Computed values

RbCrF6 (R-3) | r2SCAN+U | Curie temperature: 0.72 K | mean field temperature: 0.98 K | Curie Weiss temperature: 0.98 K | magnon bandwidth: 0.87 meV | spin wave stiffness: 2.1 meV Å² | exchange stiffness: 0.01 pJ/m
LiN$_3$ (R$\bar{3}$m) | PET-OMat-S (machine-learned potential) | lowest optical phonon at the zone centre (negative if imaginary): 116.6 cm⁻¹
Ca$_6$Pb$_2$NCl (Fm$\bar{3}$m) | r2SCAN+rVV10 | mean Bader charge (Ca): 1.34 e | mean Bader charge (Pb): -2.49 e | mean Bader charge (N): -2.05 e | mean Bader charge (Cl): -1.00 e
Ti$_2$Sn$_3$ (Cmce) | r2SCAN+rVV10 | shear modulus: 54 GPa | Young's modulus: 138 GPa
BaTeS3 (Pnma), electrons | HSE06 + spin-orbit coupling | Seebeck coefficient at 300 K (doping 1e+18 per cm³): -596 μV/K | Seebeck coefficient at 300 K (doping 1e+19 per cm³): -399 μV/K | Seebeck coefficient at 300 K (doping 1e+20 per cm³): -204 μV/K | Seebeck coefficient at 300 K (doping 1e+21 per cm³): -46 μV/K
CsFe$_2$PdCl$_8$ (C2/m) | r2SCAN+U+rVV10 | electrons per atom (filled shells, Cl 3p): 5.5 | band centre from the valence band top (filled shells, Cl 3p): -3.27 eV
La$_3$Cu$_4$Ge$_4$ (Immm) | r2SCAN | reflectance (450 nm): 43 % | reflectance (550 nm): 44 % | reflectance (633 nm): 44 % | reflectance (650 nm): 44 %
Mg$_2$CoTa$_2$O$_8$ (C2/c) | r2SCAN+U | volume: 11.1 Å³/atom
Ga2GeS (I-42d), temperature: 900, bands: hse06, carriers: electrons, doping: 19 | strained cells' stresses (r2SCAN) | longitudinal modulus, as AMSET was given it: 116 GPa
LiGe$_2$SiP$_3$ (Pmc2$_1$) | HSE06 | computed band gap: 1.73 eV
BiNbO$_4$ (010) [Pnna]/YTaO$_4$ (001) [P2/c] interface | r2SCAN+rVV10 | work of separation: 0.42 J/m² | shortest distance across: 2.69 Å | interface dipole: -0.31 eV
Sr$_{0.5}$Ca$_{0.5}$Sn$_{0.5}$Ge$_{0.5}$O$_3$/LaAlO$_3$ heterojunction, coherently strained to (001)-oriented LaAlO$_3$ | a dielectric-dependent hybrid + spin-orbit coupling | hole barrier from the first layer into the second: -0.360 eV | computed first layer's gap: 4.580 eV | computed second layer's gap: 5.680 eV
Ca2FeCoB2 (P-4m2) | r2SCAN+rVV10 | shear modulus: 35.8 GPa | Young's modulus: 88.1 GPa | Poisson ratio: 0.23 | density: 3.44 g/cm³ | hydrostatic bulk modulus: 49.7 GPa | universal anisotropy index: 2.8
C$_2$N$_2$O$_6$S$_2$ (C2/c) | r2SCAN+rVV10 (remark: doubtful) | mean electron mass: 4.23 m_e
weberite-type Na$_2$NiCrF$_7$ | r2SCAN+U | Curie Weiss temperature: -26 K; vs observed: Curie-Weiss temperature = -35 K (weberite type)
Ba$_2$Ag$_3$GaSn$_4$ (P$\bar{4}$m2) | r2SCAN | volume: 26.7 Å³/atom